| crystal | space group | system | lab value | theory | magnetic-ion share of the DMFT DOS at the gap edge where that share is smaller (0 if gapless or if a wide band sets the gap) [%] | electronic heat capacity coefficient by DMFT [mJ/(mol K²)] |
|---|---|---|---|---|---|---|
| V2As | Pmmn | double counting: fixed, kelvin: 600 | - | PBEsol+DMFT at 600 K with a fixed double counting | 0.0 | 13.8 |
| AlTi6GeH2 | Fm-3m | double counting: fixed, kelvin: 600 | - | PBEsol+DMFT at 600 K with a fixed double counting | 0.0 | 42 |
| NiTiH | Pmma | double counting: fixed, kelvin: 600 | - | PBEsol+DMFT at 600 K with a fixed double counting | 0.0 | 12.9 |
| GaNi3 | Pm-3m | double counting: fixed, kelvin: 600 | GaNi3 (Cu3Au type, Pm-3m): Sommerfeld coefficient = 24 mJ/(mol K²) | PBEsol+DMFT at 600 K with a fixed double counting | 0.0 | 22.0 |
| millerite (NiS) | R3m | - | NiS (NiAs type, P63/mmc): Sommerfeld coefficient = 6 mJ/(mol K²) (approximate, metallic high-temperature or high-pressure phase) | PBEsol+DMFT at 600 K with a fixed double counting | 0.0 | 3.4 |
| Rb2Ni5Se5 | I4/m | double counting: fixed, kelvin: 600 | - | PBEsol+DMFT at 600 K with a fixed double counting | 0.0 | 72 |
| CsNi3Se4 | P6/mmm | double counting: fixed, kelvin: 600 | - | PBEsol+DMFT at 600 K with a fixed double counting | 0.0 | 14.4 |
| NaNi2O4 | P2/m | - | - | PBEsol+DMFT at 600 K | 0.0 | 35.7 |
| rutile vanadium dioxide (VO2) | - | double counting: following, kelvin: 600 | - | PBEsol+DMFT at 600 K | 0.0 | 21.6 |
| Co9S8 | Fm-3m | - | - | PBEsol+DMFT at 600 K with a fixed double counting | 0.0 | 19 |
| Nb4NiC2S4 | P2/m | - | - | PBEsol+DMFT at 600 K with a fixed double counting | 0.0 | 31 |
| Co2NaS2 | I4/mmm | double counting: fixed, kelvin: 600 | - | PBEsol+DMFT at 600 K with a fixed double counting | 0.0 | 94.0 |
| Mn2K3O8 | R-3m | - | - | PBEsol+DMFT at 600 K | 0.0 | 46 |
| FeCo3Se8 | R-3 | double counting: fixed, kelvin: 600 | - | PBEsol+DMFT at 600 K with a fixed double counting | 0.0 | 66 |
| Ni2MgP | Pnma | - | - | PBEsol+DMFT at 600 K with a fixed double counting | 0.0 | 4.4 |
| PdCo8S8 | Fm-3m | - | - | PBEsol+DMFT at 600 K with a fixed double counting | 0.0 | 19 |
| NaPd3O4 | Pm-3n | - | - | PBEsol+DMFT at 600 K | 0.0 | 6.40 |
| LiTiO2 | Fd-3m | double counting: following, kelvin: 600 | - | PBEsol+DMFT at 600 K | 0.0 | 8.4 |
| VNiS2 | P2/c | double counting: fixed, kelvin: 600 | - | PBEsol+DMFT at 600 K with a fixed double counting | 0.0 | 34.8 |
| cobalt dioxide (CoO2) | Pnma | double counting: following, kelvin: 600 | - | PBEsol+DMFT at 600 K | 0.0 | 10.5 |
| SrTc2O6 | P-31m | double counting: following, kelvin: 600 | - | PBEsol+DMFT at 600 K | 0.0 | 55.8 |
| Fe2CoNiSe8 | P-1 | double counting: fixed, kelvin: 600 | - | PBEsol+DMFT at 600 K with a fixed double counting | 0.0 | 42 |
| Na2TcO4 | Fd-3m | double counting: following, kelvin: 600 | - | PBEsol+DMFT at 600 K | 0.0 | 36.4 |
| monoclinic NiCo2Se4 | C2/m | double counting: fixed, kelvin: 600 | - | PBEsol+DMFT at 600 K with a fixed double counting | 0.0 | 16.1 |